CaMgGa3 (I-4m2) | HSE12 | lowest optical phonon frequency at Γ (imaginary shown as negative) 95.27 cm⁻¹
Zr2PbC (P6_3/mmc) | DFT-r2SCAN | interband imaginary permittivity ε″ at 3 eV 14 | interband imaginary permittivity ε″ at 5 eV 9.9